Calculated properties

Calculations on monoclinic Li3Y2NpS6 in C2/m with r2SCAN yield a splitting between the top valence band and the next same-spin band of 0.00 eV.